- BaCoIrP2 (space group I-4m2, #119): r²SCAN energy of formation -0.91 eV per atom
- Ti4CoAl3 (space group Cm, #8), Ir replacing Co, 1 out of 5: HSE substitution energy -2.12 eV
- WPt3 (space group P6_3/mmc, #194): HSE lowest optical phonon at the zone centre (negative if imaginary) 72.78 cm⁻¹
- YHBr2 (space group P63/mmc), +2.4% biaxial strain in the (0001) plane, other dimensions held: rVV10 lowest optical phonon at the zone centre (negative if imaginary) 18.56 cm⁻¹
- Rb5SbO4Br2 (space group Amm2, #38): r²SCAN+rVV10 shifted to the HSE06 gap refractive index at long wavelengths 1.66, electronic permittivity 2.77, refractive index at 589 nm 1.69, birefringence at long wavelengths 0.010, birefringence at 589 nm 0.010, Abbe number 33
- Cs4Sn2Cl4IBr3 (space group Amm2, #38): GGA-PBEsol (remark: doubtful: the k-mesh, or the interpolation on it, may be too coarse) onset of strong absorption (10 per μm) 1.665 eV, reflectance at 589 nm 8.732 %, refractive index at 589 nm 1.701, extinction coefficient at 589 nm 0.399
- Cs3Pb2Cl9 (space group P-3m1, #164): r²SCAN+rVV10 reflectance (450 nm) 8 %, reflectance (550 nm) 9 %, reflectance (633 nm) 12 %, reflectance (650 nm) 10 %
- Be2ZnSe3 (space group Cc, #9), (001) biaxial strain, ε = +3.6%: GGA-PBEsol static permittivity 9.2
- Sn2SbTe (space group P4/mmm, #123): rev-vdW-DF2 energy of formation -0.14 eV per atom
- Pt2SnSb3 (space group P21): r²SCAN shear modulus 36 GPa, Young's modulus 98 GPa
- ZnBe3Te4 (space group P-43m, #215), temperature: 300: r²SCAN+rVV10 lattice thermal conductivity in its best direction at 300 K by the Boltzmann equation in r2SCAN 26.03 W/(m K), mean lattice thermal conductivity with one isotope of each element at 300 K by the Boltzmann equation in r2SCAN 29.62 W/(m K), share of the heat-carrying phonons' scattering that is by four-phonon collisions at 300 K by the Boltzmann equation in r2SCAN 8.5 %, free path beyond which half of the heat is carried at 300 K by the Boltzmann equation in r2SCAN 160.0 nm, lattice thermal conductivity along a at 300 K by the Boltzmann equation in r2SCAN 26.03 W/(m K), lattice thermal conductivity along b at 300 K by the Boltzmann equation in r2SCAN 26.03 W/(m K)
- chenite (Pb4Cu(SO4)2(OH)6): r²SCAN hole mass (at 7° from the normal to the bc plane) 8.8 m_e, hole mass (at 5° from [011]) 20 m_e